DFT results

We ran r2SCAN+rVV10 on a film of KYS2(0001) on InSe(0001) [P-6m2] and found that its ideal work of separation is 0.24 J m-2, its d_min (film–substrate) is 3.51 Å and its interface dipole potential step ΔV is -2.12 eV. We ran DFT-r2SCAN on skutterudite LaRu4As12 and found that its interband ε2 at 3 eV is 22 and its interband ε2 at 5 eV is 15. When Y6AlGaSe4 [C2/m] (+1.5% biaxial strain in the (001) plane) is calculated with DFT-PBEsol (remark: without LO-TO splitting), the highest optical phonon frequency at Γ is 293 cm-1. When In5Bi [C2/m] is calculated with DFT-r2SCAN, the ρλ product along the least favorable axis is 11.8 ×10⁻¹⁶ Ω m². We ran DFT-HSE06 on the (100) surface of VW3N4 [Imm2] (4.2 Å film) (remark: doubtful: it includes the strain energy of another functional's geometry) and found that its γ_surf is 2.54 J m-2. We ran r2SCAN+SOC on IOF3 [P2_12_12_1, orthorhombic] and found that its energy separation of the spin-split valence bands is 8 meV, its valence-band linear Rashba/Dresselhaus spin-splitting coefficient is 0.07 eV Å and its CB spin splitting is 520 meV. We ran DFT-PBEsol on MnCo4Ga3 [R-3m] (-3.6% biaxial strain in the (0001) plane) and found that its DOS near EF (about ±0.2 eV) is 0.515 states/eV per atom, its spin polarization near the Fermi level is 51.46 %, its largest on-site spin moment is 2.743 μB, its strain energy Es is 42.04 meV per atom and its mean in-plane normal stress in the tension-positive convention is -17.08 GPa. When PdSnSb [F-43m, cubic] is calculated with DFT-r2SCAN, the free-carrier plasma frequency is 6.54 eV, the rms Fermi velocity ⟨v_F²⟩^(1/2) is 8.29 ×10⁵ m/s and the resistivity–mean free path product (ρλ) is 10.1 ×10⁻¹⁶ Ω m². We ran r2SCAN+rVV10 with HSE06 band edges on K2PaF7(11-1) covered by KF(100) and found that its valence-band offset (film minus the substrate) is 0.838 eV and its conduction-band offset (film minus the substrate) is 3.32 eV. When a (010)-oriented surface of Li2YMn2Zr2N6H [Cm, monoclinic] is calculated with DFT-r2SCAN, the γ_surf is 1.85 J m-2. When ZrVCl6 [P-31c, trigonal] is calculated with r2SCAN+U+rVV10, the V quadrupolar coupling constant CQ (absolute value) is 0.402 MHz, the highest nuclear quadrupole resonance frequency of vanadium is 0.086 MHz, the EFG Vzz (Cl) is -6.27 ×10²¹ V/m², the Cl quadrupolar asymmetry parameter ηQ is 0.29, the Cl quadrupolar coupling constant CQ (absolute value) is 12.4 MHz and the highest nuclear quadrupole resonance frequency of chlorine is 6.28 MHz. When ScAsO3 [R3m, rhombohedral] is calculated with DFT-r2SCAN, the 11 component of the elastic stiffness tensor in Voigt notation is 189 GPa, the 12 component of the elastic stiffness tensor in Voigt notation is 108 GPa, the 13 component of the elastic stiffness tensor in Voigt notation is 56.7 GPa, the 33 component of the elastic stiffness tensor in Voigt notation is 96.3 GPa, the 44 component of the elastic stiffness tensor in Voigt notation is 23.6 GPa and the 14 component of the elastic stiffness tensor in Voigt notation is 2.2 GPa. When amorphous Ta58La42 oxide is calculated with r2SCAN+rVV10 (remark: a learned potential made the glass; this method failed its lab check; its conductivities tend to be low), the AF thermal conductivity at 100 K is 0.376 W/(m K), the AF thermal conductivity at 150 K is 0.494 W/(m K), the AF thermal conductivity at 200 K is 0.580 W/(m K), the AF thermal conductivity at 250 K is 0.641 W/(m K), the AF thermal conductivity at 400 K is 0.742 W/(m K) and the AF thermal conductivity at 500 K is 0.774 W/(m K). We ran DFT-r2SCAN on V12Ge3Sb [Pmmm, orthorhombic] and found that its ρλ product along the least favorable axis is 14.2 ×10⁻¹⁶ Ω m² and its spin polarization of the current is 0.0 %. When Zr on the Y site in YCuTeS [P2_1/c, monoclinic] is calculated with r2SCAN with HSE06 band edges, the (+/0) charge transition level above the VBM is 1.00 eV and the donor ionization energy (+/0) is 0.14 eV. When TiVNi [P4/nmm, tetragonal] is calculated with DFT-r2SCAN (remark: The state that began with all its spins parallel has lost its moments, and lies 4.8 meV per spin above this order in r2SCAN, which is far less than parallel spins do in the model. So its spins don't follow the model, and none of these values can be relied on), the Curie–Weiss temperature is -267 K. When Sc6P2Te3S [C2/m, monoclinic] is calculated with DFT-r2SCAN, the optical absorption per unit volume of a small spherical particle in water between 400 and 700 nm is 15 μm²/μm³ and the optical absorption per unit volume of a small spherical particle in water between 700 and 1350 nm is 11 μm²/μm³. We ran r2SCAN+rVV10 on PtBr2Cl2 [Cmmm, orthorhombic] and found that its mh* along c is 1.3 m_e and its hole effective mass along the a axis is 1.5 m_e. Experimentally, Mo2C (Pbcn) has a formation enthalpy of -52.3 kJ/mol (orthorhombic, 298 K). We ran DFT-PBE on orthorhombic Mo2C and found that its formation energy is -0.14 eV/atom. When Th6AsSe2S3 [C2/m, monoclinic] is calculated with DFT-r2SCAN, the formation energy is -1.87 eV/atom. When Bi2TeS2 [R-3m] is calculated with r2SCAN+rVV10 (remark: without LO-TO splitting), the highest optical phonon frequency at Γ is 243 cm-1. In the lab, ZnF2 (P42/mnm) shows a band gap of 7.0 eV. When ZnF2 [P4_2/nmc, tetragonal] is calculated with DFT-HSE06, the calculated bandgap energy is 6.32 eV. When a N vacancy defect in AlN is calculated with r2SCAN with HSE06 band edges, the acceptor ionization energy (0/-) is 4.96 eV, the (0/-) charge transition level below the CBM is 0.64 eV, the (-/2-) charge transition level above the VBM is 5.43 eV and the (-/2-) charge transition level below the CBM is 0.17 eV. We ran PET-OMat-S (machine-learned potential) on Au5AgSb [P4/mmm, tetragonal] (remark: without LO-TO splitting) and found that its highest optical phonon frequency at Γ is 133 cm-1.